Computed values

HfNTi2 in Cmmm by DFT-r2SCAN -> average linear thermal expansivity at T = 300 K 5.9 ppm/K, mean αL (300–1000 K) 6.7 ppm/K, direction-averaged linear thermal expansivity at 300 K from a full quasi-harmonic calculation 6.1 ppm/K, average Gruneisen parameter at 300 K 1.18, thermal pressure slope αV·KT at 300 K 2.8 MPa/K, ΔVZP/V_static 0.45 % of volume